Calculated properties

luzonite-type In3GaAs4 (100) surface (P-43m, No. 215), terminated by a half layer of In over 2 As
functional: r2SCAN+rVV10
tensile surface stress averaged over directions: 0.4 N/m

tetragonal Nd5Ga3 (101) surface (I4/mcm, No. 140), terminated by a half layer of Nd over Nd and Ga
functional: r2SCAN
tensile surface stress averaged over directions: 0.8 N/m

BaUO4 (Pbcm), (010) surface, ending in half a plane of O over Ba
functional: r2SCAN
tensile surface stress averaged over directions: 0.1 N/m

GeSi3 (P-4m2), (100) surface, ending in half a plane of Si over GeSi
functional: r2SCAN
tensile surface stress averaged over directions: -0.3 N/m

cubic Sr3InO (111) surface (Pm-3m, No. 221), terminated by a half layer of O over Sr3In
functional: r2SCAN+rVV10
tensile surface stress averaged over directions: -0.5 N/m

Ba3ZnO4 (R-3c), (10-14) surface, ending in Ba over O
functional: r2SCAN
tensile surface stress averaged over directions: 0.0 N/m

tetragonal Ba3Sc2Cr2As2O5 (103) surface (I4/mmm, No. 139), terminated by a half layer of Ba over As
functional: r2SCAN
tensile surface stress averaged over directions: 0.8 N/m

rhombohedral BiInTe2 (0001) surface (R-3m, No. 166), terminated by a half layer of In over Te
functional: r2SCAN+rVV10
tensile surface stress averaged over directions: 0.5 N/m

orthorhombic BaSrMgSbP (100) surface (Cmc2_1, No. 36), terminated by BaSrMgSbP over BaSrMgSbP
functional: r2SCAN+rVV10
tensile surface stress averaged over directions: 0.6 N/m

La2Ir3Ge5 (Ibam), (010) surface, ending in Ge over Ir
functional: r2SCAN
tensile surface stress averaged over directions: 1.4 N/m

orthorhombic Mg2Rh3Zn (110) surface (Cmmm, No. 65), terminated by a half layer of Rh over Mg, Rh and Zn
functional: r2SCAN
tensile surface stress averaged over directions: 1.5 N/m

tetragonal KNaGdNbO5 (101) surface (P4/nmm, No. 129), terminated by a half layer of Na over 2 O
functional: r2SCAN
tensile surface stress averaged over directions: 0.2 N/m